| Crystal | Symmetry | Case | Functional | Remark | Result | observed |
|---|---|---|---|---|---|---|
| monoclinic GeSeS | P2_1/c | - | r2SCAN+rVV10 | - | E_form -0.34 eV/atom | - |
| hexagonal Mn5Fe | P-62m | sheared by +3.38% between the [11-20] and [1-100] axes | DFT (PBEsol) | - | DOS within ~0.2 eV of EF 1.246 states/eV per atom; strain energy Es 5.334 meV/atom; shear stress τ 4.747 GPa | - |
| rhombohedral Al2O3 (01-12) with a NaHF2 (01-12) overlayer | - | - | r2SCAN+rVV10 with HSE06 band edges | - | valence band discontinuity ΔEv (positive if higher in NaHF2) -4.43 eV; conduction band discontinuity ΔEc (positive if higher in NaHF2) -3.22 eV | - |
| AlB2-type YB2 | P6/mmm | dilute Ba solute on Y's site | r2SCAN meta-GGA | with a chemical potential of -0.08 eV for the replaced atom | solution energy relative to the elemental solute 4.86 eV | - |
| Li3UN3 | Pm-3m | - | r2SCAN meta-GGA | - | Li–N nearest-neighbor distance 2.18 Å; U–N nearest-neighbor distance 2.18 Å | - |
| Pb2LaUS6 | R3 | - | r2SCAN+rVV10 | - | E_form -1.39 eV/atom | - |
| cubic La2Y2Pt3 | I2_13 | - | r2SCAN meta-GGA | - | reflectivity (450 nm) 28 %; reflectivity (550 nm) 60 %; reflectivity (633 nm) 65 %; reflectivity (650 nm) 65 % | - |
| orthorhombic SrTeS3 | Pna2_1 | - | r2SCAN+rVV10 | - | F_vib(50 K) 30 meV/atom; F_vib(100 K) 25 meV/atom; F_vib(200 K) 3 meV/atom; F_vib(298 K) -30 meV/atom; F_vib(600 K) -174 meV/atom; F_vib(1000 K) -423 meV/atom | - |
| GdNiB5O10 | P21/c | - | r2SCAN+U | - | magnetic moment at the Gd site 6.86 Bohr magnetons; magnetic moment at the Ni site -1.72 Bohr magnetons | - |
| orthorhombic Sr2AgInP2H2 | Pccm | - | r2SCAN meta-GGA | - | average volume per atom 19.7 Å³/atom | - |
| Ti3VN4 | Pm-3m | - | r2SCAN meta-GGA | - | theoretical density 5.54 g/cm^3; energy relative to competing phases 1 meV/atom; cohesive energy 6.53 eV/atom; DOS at the Fermi level 0.29 per eV per atom | - |
| orthorhombic mercuric telluride | Pnma | carriers: electrons | HSE06 with spin-orbit coupling where it matters, over all directions | - | average electron effective mass 0.23 m_0 | HgTe (F-43m): electron mass = 0.029 m_e (5.1e+17 carriers per cm³, 300 K, at Fermi level, degenerate n-type, transverse magnetic field thermopower) |
| Rh2CrAl | Fm-3m | - | r2SCAN with spin–orbit coupling | - | Rh orbital moment for magnetization along [0.49 0.49 1] -0.004 Bohr magnetons; orbital magnetic moment of rhodium with spins along [1 −1 0] -0.004 Bohr magnetons | - |
| orthorhombic Y2TaP3O | Immm | - | DFT (PBEsol) | - | bulk modulus B 119 GPa | - |
| orthorhombic La2BiAs3 | Imm2 | - | r2SCAN+rVV10 | - | 44 component of the elastic stiffness tensor in Voigt notation 20.6 GPa; 55 component of the elastic stiffness tensor in Voigt notation 52.7 GPa; 66 component of the elastic stiffness tensor in Voigt notation 22.4 GPa | - |
| NbMnP | P21/m | - | r2SCAN meta-GGA | - | unscreened plasma frequency 1.96 eV; vF,rms 2.10 ×10⁵ m/s; ρλ 30.0 ×10⁻¹⁶ Ω m²; ħω_p,min 1.64 eV; maximum plasma energy ħω_p 2.30 eV; ρλ along the most favorable axis 22.8 ×10⁻¹⁶ Ω m² | - |
| Ag2CuGeS4 | I-4 | (101) surface, ending in half a plane of Ag over S and Cu and, on the other side, ending in half a plane of Ag over S | r2SCAN meta-GGA | - | average surface formation energy 0.41 J/m2; mean direction-averaged surface stress (tensile positive) -0.1 N/m | - |
| monoclinic CaEuBr4 | P2/m | - | r2SCAN+rVV10 | - | b-axis electron effective mass 0.55 m_0; electron mass 4° off the ab-plane normal 0.75 m_0; me* at 4° from a 1.1 m_0 | - |
| trigonal TaNb3V8 | P3m1 | - | r2SCAN meta-GGA | - | G 46.3 GPa; E 129 GPa; Poisson ratio 0.39; theoretical density 7.98 g/cm^3; inverse volume compressibility 200 GPa; A^U 0.07 | - |
| monoclinic Ti8CuC4 | C2/m | - | r2SCAN meta-GGA | - | n(Ti 3d) per atom summed over filled states 2.8; titanium 3d band centre (filled states only, Fermi level at zero) -2.05 eV; n(Cu 3d) per atom summed over filled states 9.7; copper 3d band centre (filled states only, Fermi level at zero) -2.65 eV; n(C 2p) per atom summed over filled states 3.4; carbon 2p band centre (filled states only, Fermi level at zero) -3.51 eV | - |
| monoclinic CsKSiSeS2 | C2/m | - | r2SCAN+rVV10 | - | F_vib(50 K) 33 meV/atom; F_vib(100 K) 27 meV/atom; F_vib(200 K) 3 meV/atom; F_vib(298 K) -31 meV/atom; F_vib(600 K) -177 meV/atom; F_vib(1000 K) -430 meV/atom | - |
| Lu (10-10)/ZnSnAs2 (101) | - | - | r2SCAN+rVV10 | - | minimum atom–atom distance between film and substrate 2.69 Å; interface dipole barrier -0.894 eV | - |
| tetragonal RbTl2TaSe4 | I-42m | - | r2SCAN+rVV10 | - | ΔE_hull 6 meV/atom; cohesive energy 3.98 eV/atom; theoretical density 6.48 g/cm^3; ΔEf with SOC -0.861 eV/atom | - |
| amorphous As33Se67 | - | - | r2SCAN+rVV10 | a learned potential made the glass | mass per unit volume 4.40 g/cm^3 | - |
| orthorhombic Y2BiF11 | Ibam | - | r2SCAN meta-GGA | - | n(Y 4d) per atom summed over filled states 0.9; occupied Y 4d band center relative to the valence band maximum -2.45 eV; n(Bi 6s) per atom summed over filled states 1.0; occupied Bi 6s band center relative to the valence band maximum -8.82 eV; n(Bi 6p) per atom summed over filled states 0.8; occupied Bi 6p band center relative to the valence band maximum -4.48 eV | - |
| Tm2ZnS4 | Pnma | (100) surface, ending in Tm over 2 S | r2SCAN meta-GGA | 4f levels left out | height of occupied surface states above the valence-band maximum (VBM) 0.35 eV; mean in-plane tensile surface stress -2.6 N/m | - |
| Y (0001) contact to monolayer WSSe (S side down) | - | - | r2SCAN+rVV10 | - | unrelaxed W_sep 1.91 J/m2; interlayer spacing at the contact 2.29 Å; WF of the contact 3.33 eV; E_vac(with sheet) − E_vac(without sheet) 0.689 eV | - |
| K3Ho3NpS8 | R-3m | - | r2SCAN+rVV10 | - | E_form -2.13 eV/atom | - |
| CsCl-type LiPb | - | - | r2SCAN meta-GGA | - | optical dielectric constant (real part, 633 nm) -24; imaginary permittivity ε″ at 633 nm 2.0 | - |
| γ′-vanadium(V) oxide | - | - | HSE06 hybrid DFT | - | theoretical energy band gap 3.01 eV | V2O5 (phase not stated): optical gap = 2.2 eV (undoped) |
| Ba2Ge | Pnma | Ba vacancy, site 4c at 0.02 0.25 0.17, in the growth that favours it most | r2SCAN with HSE06 band edges | - | formation energy for EF in the middle of the band gap 1.32 eV | - |
| SrMnFeP2 | I-4m2 | - | r2SCAN meta-GGA | - | Fe–P nearest-neighbor distance 2.34 Å; Mn–P nearest-neighbor distance 2.34 Å; Sr–P nearest-neighbor distance 3.27 Å | - |